DFT results

Task: estimate the r2SCAN result for InAgCaSi2 [I-4m2].
Answer: conventional cell volume (Z = 2) 209.1 Å³

Task: estimate the GAM result for Ca2Ta2O7 [Fd-3m].
Answer: cell volume (88 atoms) 1168 Å³

Q: What does optB86b-vdW give for AuGaI4 [P2/c]?
A: The unit cell volume (Z = 2) is 473.9 Å³.

Task: estimate the r2SCAN+rVV10 result for Sn2Pd3Sb [Cmcm].
Answer: unit cell volume 479.3 Å³, number of formula units Z 4 and volume per atom 19.97 Å³

Task: estimate the r2SCAN result for AlInBP3 [Imm2].
Answer: unit cell volume (Z = 2) 226.4 Å³

Task: estimate the r2SCAN result for Y3V2N6 [I4/mmm].
Answer: cell volume 268.4 Å³, number of atoms in the cell 22 and volume per atom 12.20 Å³

Task: estimate the PBEsol result for TaPb2ScO6 [Pmm2].
Answer: volume of the conventional unit cell 135.7 Å³ and number of formula units Z 1

Q: What does WC give for Ge5Si [P3m1]?
A: The cell volume (Z = 1) is 137.1 Å³ and the volume per atom is 22.85 Å³.